{"compound": "K2MgTe2", "space_group": "Ibam", "method": "r²SCAN+rVV10", "total magnetic moment per atom [μB per atom]": 0.00}
{"compound": "Y₅MgCo₂", "space_group": "Immm", "method": "r²SCAN", "total magnetic moment per atom [μB per atom]": 0.00}
{"compound": "Ca7Mg24SnO32", "space_group": "Fmmm", "method": "r²SCAN0", "total magnetic moment per atom [μB per atom]": 0.00}
{"compound": "CuSiO₃·H₂O", "space_group": "R3̄", "method": "HSE06+D3", "remark": "in its own antiferromagnetic order", "total magnetic moment per atom [μB per atom]": 0.00}